* ZrTa (space group P-3m1): r²SCAN cell volume V 82.13 Å³, number of formula units Z 2
* Ag3Cr2O8 (space group P21/c): r²SCAN cell volume V (Z = 2) 376.2 Å³
* SrPd5 (space group F-43m): HSE cell volume V 434.3 Å³, number of atoms in the cell 24
* ordered FeAsSb0.75P0.25 (space group Cm): PET-OMat-S (machine-learned potential) cell volume V 403.6 Å³, number of atoms in the cell 24, volume per atom 16.82 Å³